Computed values

Ag2PdCa (Cmcm) was studied in r²SCAN, where its energy above the hull (EAH) equals 41 meV/atom, its E_coh per atom equals 3.33 eV atom⁻¹, its total DOS at the Fermi energy equals 0.34 per eV per atom, its bare Sommerfeld coefficient equals 3.20 mJ/(mol K²) and its crystal density equals 7.35 g/cm³.

Within r²SCAN, Ga4Ta5 (P63/mcm) is found to have an energy above the hull (EAH) of 34 meV/atom, an E_coh per atom of 5.99 eV atom⁻¹, a total DOS at the Fermi energy of 0.28 per eV per atom, a bare Sommerfeld coefficient of 5.94 mJ/(mol K²), a crystal density of 13.38 g/cm³ and a formation energy per atom including spin-orbit coupling of -0.320 eV atom⁻¹.

Within r²SCAN+rVV10, SnAuGeAs (R3m) is found to have an energy above the hull (EAH) of 126 meV/atom, an E_coh per atom of 3.57 eV atom⁻¹, a total DOS at the Fermi energy of 0.33 per eV per atom, a bare Sommerfeld coefficient of 3.16 mJ/(mol K²), a crystal density of 7.63 g/cm³ and a formation energy per atom including spin-orbit coupling of 0.026 eV atom⁻¹.

Within r²SCAN, MgAu8Sn2 (Immm) is found to have an energy above the hull (EAH) of 43 meV/atom, an E_coh per atom of 3.39 eV atom⁻¹, a total DOS at the Fermi energy of 0.28 per eV per atom, a bare Sommerfeld coefficient of 7.4 mJ/(mol K²), a crystal density of 14.4 g/cm³ and a formation energy per atom including spin-orbit coupling of -0.157 eV atom⁻¹.

Sn2Zr6C (Fm-3m) was studied in r²SCAN, where its energy above the hull (EAH) equals 95 meV/atom, its E_coh per atom equals 5.90 eV atom⁻¹, its total DOS at the Fermi energy equals 0.35 per eV per atom, its bare Sommerfeld coefficient equals 7.29 mJ/(mol K²), its crystal density equals 7.17 g/cm³ and its formation energy per atom including spin-orbit coupling equals -0.533 eV atom⁻¹.

Within r²SCAN+rVV10, Bi2In3La (C2/c) is found to have an energy above the hull (EAH) of 78 meV/atom, an E_coh per atom of 3.25 eV atom⁻¹, a total DOS at the Fermi energy of 0.49 per eV per atom, a bare Sommerfeld coefficient of 6.96 mJ/(mol K²), a crystal density of 8.61 g/cm³ and a formation energy per atom including spin-orbit coupling of -0.363 eV atom⁻¹.

Within r²SCAN+rVV10, AmOI (P4/nmm) is found to have an energy above the hull (EAH) of 0.0 meV/atom, an E_coh per atom of 4.90 eV atom⁻¹, a total DOS at the Fermi energy of 0.30 per eV per atom, a bare Sommerfeld coefficient of 2.13 mJ/(mol K²), a crystal density of 8.66 g/cm³ and a formation energy per atom including spin-orbit coupling of -2.637 eV atom⁻¹.

Within r²SCAN, Ni5NbTi6 (Cmmm) is found to have an energy above the hull (EAH) of 73 meV/atom, an E_coh per atom of 5.08 eV atom⁻¹, a total DOS at the Fermi energy of 0.90 per eV per atom, a bare Sommerfeld coefficient of 25.6 mJ/(mol K²) and a crystal density of 6.69 g/cm³.

ordered Hf0.3Zr0.7 (Immm) was studied in r²SCAN, where its energy above the hull (EAH) equals 90 meV/atom, its E_coh per atom equals 5.83 eV atom⁻¹, its total DOS at the Fermi energy equals 1.07 per eV per atom, its bare Sommerfeld coefficient equals 2.51 mJ/(mol K²), its crystal density equals 8.48 g/cm³ and its formation energy per atom including spin-orbit coupling equals 0.062 eV atom⁻¹.

Ca3Cd2P4 (C2/m) was studied in r²SCAN, where its energy above the hull (EAH) equals 52 meV/atom, its E_coh per atom equals 3.36 eV atom⁻¹, its total DOS at the Fermi energy equals 0.04 per eV per atom, its bare Sommerfeld coefficient equals 0.99 mJ/(mol K²) and its crystal density equals 3.87 g/cm³.

InPdRhLa (P-6m2) was studied in r²SCAN, where its energy above the hull (EAH) equals 34 meV/atom, its E_coh per atom equals 4.73 eV atom⁻¹, its total DOS at the Fermi energy equals 0.54 per eV per atom, its bare Sommerfeld coefficient equals 5.08 mJ/(mol K²) and its crystal density equals 8.91 g/cm³.

Within r²SCAN, Pd5Na3F12 (C2/m) is found to have an energy above the hull (EAH) of 56 meV/atom, an E_coh per atom of 3.52 eV atom⁻¹, a total DOS at the Fermi energy of 0.09 per eV per atom, a bare Sommerfeld coefficient of 4.2 mJ/(mol K²) and a crystal density of 4.84 g/cm³.

Sn4Sc3La2 (P21/c) was studied in r²SCAN, where its energy above the hull (EAH) equals 0.0 meV/atom, its E_coh per atom equals 4.54 eV atom⁻¹, its total DOS at the Fermi energy equals 0.60 per eV per atom, its bare Sommerfeld coefficient equals 12.60 mJ/(mol K²), its crystal density equals 6.04 g/cm³ and its formation energy per atom including spin-orbit coupling equals -0.877 eV atom⁻¹.

Within r²SCAN, Zn2Ag3Mg4 (C2/m) is found to have an energy above the hull (EAH) of 77 meV/atom, an E_coh per atom of 2.16 eV atom⁻¹, a total DOS at the Fermi energy of 0.26 per eV per atom, a bare Sommerfeld coefficient of 5.49 mJ/(mol K²) and a crystal density of 5.78 g/cm³.

Ir2La2Ca3 (C2/m) was studied in r²SCAN, where its energy above the hull (EAH) equals 0.0 meV/atom, its E_coh per atom equals 4.54 eV atom⁻¹, its total DOS at the Fermi energy equals 0.40 per eV per atom, its bare Sommerfeld coefficient equals 6.58 mJ/(mol K²), its crystal density equals 6.19 g/cm³ and its formation energy per atom including spin-orbit coupling equals -0.468 eV atom⁻¹.

Within r²SCAN, ScRuGa3 (Pm-3m) is found to have an energy above the hull (EAH) of 0.0 meV/atom, an E_coh per atom of 4.38 eV atom⁻¹, a total DOS at the Fermi energy of 0.26 per eV per atom, a bare Sommerfeld coefficient of 3.05 mJ/(mol K²) and a crystal density of 7.37 g/cm³.